Simulation summary

Formula	Symmetry	Method	Remark	Result
YbReO₃	Pnma	r²SCAN shifted to the HSE06 gap	-	calculated offset of the absorption onset above the band gap 0.04 eV; photon energy at which the direct absorption coefficient reaches 10 μm⁻¹ 1.34 eV; direct absorption coefficient at 589 nm 67 per μm; ideal solar cell efficiency for a 0.5 μm thick absorber with direct absorption only 31.8 %
Pd₃Se₂S	P4₂/mbc	r²SCAN shifted to the HSE06 gap	-	calculated offset of the absorption onset above the band gap 0.12 eV; photon energy at which the direct absorption coefficient reaches 10 μm⁻¹ 1.56 eV; direct absorption coefficient at 589 nm 41 per μm; ideal solar cell efficiency for a 0.5 μm thick absorber with direct absorption only 29.3 %
Ca₃Sm₂UP₆	C2/m	r²SCAN shifted to the HSE06 gap	4f levels left out	calculated offset of the absorption onset above the band gap 0.11 eV; photon energy at which the direct absorption coefficient reaches 10 μm⁻¹ 1.71 eV; direct absorption coefficient at 589 nm 33 per μm; ideal solar cell efficiency for a 0.5 μm thick absorber with direct absorption only 29.7 %
CsAgPuS₃	Cmcm	r²SCAN+rVV10 shifted to the HSE06 gap	-	calculated offset of the absorption onset above the band gap 0.30 eV; photon energy at which the direct absorption coefficient reaches 10 μm⁻¹ 1.82 eV; ideal solar cell efficiency for a 0.5 μm thick absorber with direct absorption only 23.4 %
C₁₃H₆S₁₂	P-1	r²SCAN+rVV10 shifted to the HSE06 gap	-	calculated offset of the absorption onset above the band gap 0.32 eV; photon energy at which the direct absorption coefficient reaches 10 μm⁻¹ 2.91 eV; direct absorption coefficient at 589 nm 1.2 per μm; ideal solar cell efficiency for a 0.5 μm thick absorber with direct absorption only 16.1 %
BiInSe3	R3m	r²SCAN shifted to the HSE06 gap+SOC	-	calculated offset of the absorption onset above the band gap 0.07 eV; photon energy at which the direct absorption coefficient reaches 10 μm⁻¹ 1.82 eV; direct absorption coefficient at 589 nm 32 per μm; ideal solar cell efficiency for a 0.5 μm thick absorber with direct absorption only 20.8 %
RaSe₂	C2/c	r²SCAN+rVV10 shifted to the HSE06 gap	-	calculated offset of the absorption onset above the band gap 0.25 eV; photon energy at which the direct absorption coefficient reaches 10 μm⁻¹ 2.27 eV; direct absorption coefficient at 589 nm 1.7 per μm; ideal solar cell efficiency for a 0.5 μm thick absorber with direct absorption only 19.1 %
MgV₂O₄	P-1	r²SCAN+U shifted to the HSE06 gap	-	calculated offset of the absorption onset above the band gap 0.32 eV; photon energy at which the direct absorption coefficient reaches 10 μm⁻¹ 3.02 eV; direct absorption coefficient at 589 nm 0.00 per μm; ideal solar cell efficiency for a 0.5 μm thick absorber with direct absorption only 5.7 %